Computed values

* Fe2SiO4 (space group I-42d): HSE06 magnetic moment 0.00 μB/formula unit
* orthorhombic Co1 Cu1 La4 O8 (space group Cmmm): PBE+U (remark: another spin order may be lower) magnetic moment 3.16 μB/formula unit
* monoclinic Ge1 La1 O6 P1 (space group P21/c): r²SCAN magnetic moment 0.00 μB/formula unit
* LaTiSc2O6 (space group P-3m1): GGA-PBEsol (remark: another spin order may be lower) magnetic moment 0.99 μB/formula unit
* monoclinic Cd1 Co5 In10 (space group P2/m): r²SCAN (remark: the magnetic order is undecided) magnetic moment 3.28 μB/formula unit
* tetragonal Cu1 Ga1 S4 Sn1 (space group I-4): r²SCAN+rVV10 magnetic moment 0.00 μB/formula unit
* YPd2Al (space group Fm-3m): GGA-PBEsol magnetic moment 0.00 μB/formula unit
* monoclinic B1 In4 (space group C2/m): r²SCAN magnetic moment 0.00 μB/formula unit